DFT results

formula  symmetry  system  functional  remark  result  expt.
Ca2Cu3Ga4Al  P-4m2  -  DFT (r2SCAN)  -  plasma frequency ωp 5.87 eV; root mean square (RMS) electron velocity on the Fermi surface 7.91 ×10⁵ m/s; product of electrical resistivity ρ and carrier mean free path λ 11.5 ×10⁻¹⁶ Ω m²; min. plasma freq. 4.91 eV; highest plasma frequency ωp in any direction 6.30 eV; ρλ along the most favorable axis 9.81 ×10⁻¹⁶ Ω m²  -
Fd-3m La2Sn2O7(100) on P4/mmm TlAlF4(001)  -  -  r2SCAN+rVV10 with HSE06 band edges  -  valence band offset (La2Sn2O7 relative to TlAlF4) 1.10 eV; conduction band offset (La2Sn2O7 relative to TlAlF4) 0.27 eV  -
Fe7ZnAl4  P-3m1  -  DFT (r2SCAN)  -  theoretical density 6.22 g/cm³  -
PdAu2In  F-43m  -  PET-OMAD-S (machine-learned potential)  -  ΔE relative to P4/mmm 30.77 meV per atom  -
InGaAs (87.5% In)/In0.125Al0.875As0.5Sb0.5, strained to GaSb (001)  -  -  HSE06 with spin–orbit coupling  -  conduction band offset (In0.125Al0.875As0.5Sb0.5 relative to In0.875Ga0.125As) 1.17 eV; valence band offset (In0.875Ga0.125As relative to In0.125Al0.875As0.5Sb0.5) 0.00308 eV; calculated energy gap of In0.875Ga0.125As 0.218 eV; calculated energy gap of In0.125Al0.875As0.5Sb0.5 1.39 eV  -
CuC4ONH7Cl  C2/m  -  hybrid DFT (HSE06)  -  electronic dielectric constant 2.69; refractive index 1.64; optical anisotropy Δn 0.139; reflectance R (hν < Eg) 0.059; optical polarizability 13.0 Å³ per formula unit  -
RuRh3Ga4  P4/mmm  -  DFT (r2SCAN)  -  theoretical density 10.59 g/cm³; mean NN distance 2.576 Å; unit-cell parameter a 3.005 Å; lattice parameter c 11.96 Å; mean first-shell distance at the Ga site 2.704 Å  -
NbNi15Si4  P4/mmm  -  DFT (r2SCAN)  -  R at λ = 450 nm 58 %; R at λ = 550 nm 64 %; R at λ = 633 nm 66 %; R at λ = 650 nm 67 %  -
rutile ruthenia  -  O_Ru–Ru_O double antisite, charge: 0  DFT (r2SCAN)  -  close anti-site pair energy 7.78 eV  -
Ti5TaCo4  P4/mmm  -  DFT (r2SCAN)  -  N(EF) with SOC 0.69 per eV per atom; E_coh (SOC) 5.24 eV/atom  -
MoSi2-type Au2Al  I4/mmm  Cr substituting for Al, 1 in 9  DFT-PBEsol  -  density of states N(E) averaged over approximately EF ± 0.4 eV 0.288 states/eV per atom; spin polarisation of the electronic states near the Fermi level 16.49 %; net magnetic moment of the simulation cell (spin only) 3.005 μB; largest local magnetic moment (spin contribution) 3.177 μB  -
ScWTc2  Fm-3m  (221) surface  DFT (r2SCAN)  -  electron work function 3.83 eV  -
LaZnSi  I-4m2  -  DFT (r2SCAN)  -  R at λ = 450 nm 46 %; R at λ = 550 nm 46 %; R at λ = 633 nm 48 %; R at λ = 650 nm 49 %  -
HfTi5Zn4  P4/mmm  -  DFT (r2SCAN)  -  ρλ product along the least favorable axis 103 ×10⁻¹⁶ Ω m²  -
Ca2AgF6  P-1  -  DFT (r2SCAN)  -  K/μ 2.20; speed of longitudinal sound waves 5.28 km/s; transverse wave speed cT 2.81 km/s; average elastic wave velocity vm 3.14 km/s; Debye characteristic temperature 391 K; κph,min 1.1 W/(m·K)  -
W9C  Pmn21  -  DFT (r2SCAN)  -  volume 14.9 Å³/atom  -
Na4CuMo3O12  P-1  -  r2SCAN+U  -  largest spin magnetic moment in an atom-centered sphere 0.73 μB  -
EuNi2Sb2  I4/mmm  -  DFT (r2SCAN)  -  E_f -0.59 eV/atom  -
HgCd2S3  Cc  hole carriers  r2SCAN with spin–orbit coupling  The undoped crystal's own electrons and holes change the coefficient by 10 μV/K or more up to 10¹⁸ per cm³ at 900 K, and the second set's often at heavier doping and lower temperature too. Those values hang on the gap, and on giving electrons and holes the same relaxation time. r2SCAN usually makes a gap too narrow. HSE06 gives these bands a gap of 1.51 eV  Seebeck coefficient S at T = 600 K and doping concentration 1e+18 cm⁻³ 681 μV K⁻¹; Seebeck coefficient S at T = 600 K and doping concentration 1e+19 cm⁻³ 483 μV K⁻¹; Seebeck coefficient S at T = 600 K and doping concentration 1e+20 cm⁻³ 287 μV K⁻¹; Seebeck coefficient S at T = 600 K and doping concentration 1e+21 cm⁻³ 113 μV K⁻¹  -
ZrW2O8  C2/c  -  DFT (r2SCAN)  -  hole eff. mass (directional harmonic avg.) 2.413 mₑ; median energy of optical transitions 7.366 eV  -
melt-quenched amorphous ZnO-SnO2 (molar ratio 52:48)  -  -  DFT (r2SCAN)  a learned potential made the glass  zero-frequency dielectric constant 14.0  -
CaMgP2Se6  R3  n-type conduction  HSE06 with spin–orbit coupling  -  Seebeck coefficient S at T = 600 K and doping concentration 1e+18 cm⁻³ -655 μV K⁻¹; Seebeck coefficient S at T = 600 K and doping concentration 1e+19 cm⁻³ -457 μV K⁻¹; Seebeck coefficient S at T = 600 K and doping concentration 1e+20 cm⁻³ -259 μV K⁻¹; Seebeck coefficient S at T = 600 K and doping concentration 1e+21 cm⁻³ -74 μV K⁻¹  -
Ag3Mg4F12  Im-3  -  DFT (r2SCAN)  -  calculated total gap width in the non-metallic spin channel 3.87 eV  -
rhombohedral dibismuth triselenide  R-3m  under uniaxial strain of +2.4% in the [11-20] direction  DFT (LDA)  -  lowest optical phonon frequency at Γ (imaginary shown as negative) 45.11 cm-1  -
Ti2Rh2SbAs  Pm  S substitutional on As, crystallographic site 1b, atomic coordinates (0.12, 0.5, 0.87)  r2SCAN with HSE06 band edges  -  transition level ε(+/0) measured from the VBM 1.48 eV; transition level ε(+/0) measured down from the CBM 0.01 eV  -
Cd3HgS2Se2(11-20) surface  R3m  6.3 Å slab  DFT (LDA)  -  surface EA 4.50 eV  -
Zr4Co3Rh  R-3m  -  DFT (r2SCAN)  -  4d-projected electron count per Zr site in the occupied bands 3.1; Zr 4d-band center vs. EF (occupied states) -2.51 eV; 3d-projected electron count per Co site in the occupied bands 7.7; Co 3d-band center vs. EF (occupied states) -2.51 eV; 4d-projected electron count per Rh site in the occupied bands 8.2; Rh 4d-band center vs. EF (occupied states) -3.45 eV  -
Ti2Sc2Co4Ge7  I4/mmm  random alloy  DFT (r2SCAN)  -  average sphere-integrated spin moment magnitude per Co atom 0.11 μB  -
ScAlPAs  P3m1  -  MACE-MPA-0 (machine-learned potential)  -  incompressibility 66 GPa  -
Rb3SrNp2O9  P3m1  -  r2SCAN+U  -  distance to the convex hull 60 meV per atom; theoretical density 6.29 g/cm³  -
melt-quenched amorphous Si0.62Ba0.33Sr0.05O0.9N0.48  -  -  r2SCAN+rVV10  a learned potential made the glass  density (d) 3.995 g/cm³; E 81.749 GPa; average cation coordination number 5.369; mean bond length ⟨d⟩ 2.299 Å; ΔEf -2.436 eV/atom  -
CrOCl (chromium(III) oxide chloride)  Pmmn  -  PBE0  -  calculated VBM–CBM gap 4.19 eV  band gap 2.8 eV